{"compound": "cobalt-zirconium glass (88 at.% Co and 12 at.% Zr)", "method": "r²SCAN", "remark": "a learned potential made the glass", "vibrational entropy at 300 K [k_B per atom]": 3.73, "zero-point energy per atom [meV/atom]": 34.4}
{"compound": "AgRh2La5", "space_group": "I4/mcm", "method": "r²SCAN", "energy above the convex hull [meV/atom]": 25, "cohesion energy [eV per atom]": 4.68, "N(E_F) [per eV per atom]": 1.04, "bare electronic specific heat coefficient γ [mJ/(mol K²)]": 19.60, "crystal density [g/cm^3]": 7.33}
{"compound": "CuCo2Ti3", "space_group": "P4/mmm", "method": "r²SCAN", "energy above the convex hull [meV/atom]": 37, "cohesion energy [eV per atom]": 4.85, "N(E_F) [per eV per atom]": 0.60, "bare electronic specific heat coefficient γ [mJ/(mol K²)]": 8.52, "crystal density [g/cm^3]": 6.56}
{"compound": "amorphous germanium-tellurium-selenium (24 at.% Ge, 21 at.% Te and 55 at.% Se)", "method": "r2SCAN+rVV10", "remark": "a learned potential made the glass", "vibrational entropy at 300 K [k_B per atom]": 5.12, "zero-point energy per atom [meV/atom]": 25.8}
{"compound": "Ca2Ge3", "space_group": "Cmcm", "method": "r²SCAN", "energy above the convex hull [meV/atom]": 89, "cohesion energy [eV per atom]": 3.71, "N(E_F) [per eV per atom]": 0.34, "bare electronic specific heat coefficient γ [mJ/(mol K²)]": 4.00, "crystal density [g/cm^3]": 4.11}
{"compound": "Ga2InSbAs2", "space_group": "Cm", "method": "PET-OMAD-S (machine-learned potential)", "lowest zone-center optical phonon frequency (negative if imaginary) [cm-1]": 51.70, "directionally averaged linear coefficient of thermal expansion (CTE) at 300 K [ppm/°C]": 5.700, "thermodynamic Grüneisen parameter γ_th at 300 K": 0.621, "isobaric heat capacity C_p at T = 300 K [J/(mol K)]": 142.50, "298.15 K entropy [J/(mol K)]": 227.88}
{"compound": "Sn3La5Ca", "space_group": "P6_3/mcm", "method": "r²SCAN", "energy above the convex hull [meV/atom]": 16, "cohesion energy [eV per atom]": 4.23, "N(E_F) [per eV per atom]": 0.56, "bare electronic specific heat coefficient γ [mJ/(mol K²)]": 11.88, "crystal density [g/cm^3]": 6.24, "formation energy E_f calculated with spin–orbit coupling (SOC) [eV per atom]": -0.734}
{"compound": "Ga3PSe3", "space_group": "Pmn2_1", "method": "r²SCAN", "S_vib at 50 K [J/(mol K)]": 30.1, "S_vib at 100 K [J/(mol K)]": 83.3, "S_vib at 200 K [J/(mol K)]": 171.5, "S_vib at 298 K [J/(mol K)]": 233.1, "S_vib at 600 K [J/(mol K)]": 350.0, "S_vib at 1000 K [J/(mol K)]": 437.5}
{"compound": "NiSr3O4", "space_group": "Immm", "method": "PET-MAD, harmonic, on a structure that the potential relaxed and DFT didn't", "MLIP ratio of the top to the bottom of the first phonon gap (1 if gapless)": 1, "ZPE (MLIP) [meV/atom]": 50.5, "MLIP vibrational entropy S_vib at 298 K [J/(mol K)]": 193.6}
{"compound": "Ag3Te2S", "space_group": "Cmcm", "method": "r2SCAN+rVV10", "energy above the convex hull [meV/atom]": 53, "cohesion energy [eV per atom]": 2.96, "N(E_F) [per eV per atom]": 0.29, "bare electronic specific heat coefficient γ [mJ/(mol K²)]": 4.08, "crystal density [g/cm^3]": 6.40, "formation energy E_f calculated with spin–orbit coupling (SOC) [eV per atom]": -0.021}
{"compound": "cobalt monoboride (CoB)", "space_group": "Pnma", "system": "(010) in-plane biaxial strain of -1.5%", "method": "PBEsol+DMFT", "electronic specific heat coefficient C_el/T [mJ/(mol K²)]": 0.460, "observed": "unstrained CoB (Pnma): Sommerfeld coefficient = 0.66 mJ/(mol K²)"}
{"compound": "Al3Pd2La", "space_group": "P6/mmm", "method": "PET-OMAD-S (machine-learned potential)", "lowest zone-center optical phonon frequency (negative if imaginary) [cm-1]": 94.99, "directionally averaged linear coefficient of thermal expansion (CTE) at 300 K [ppm/°C]": 14.17, "thermodynamic Grüneisen parameter γ_th at 300 K": 1.986, "isobaric heat capacity C_p at T = 300 K [J/(mol K)]": 144.06, "298.15 K entropy [J/(mol K)]": 209.04}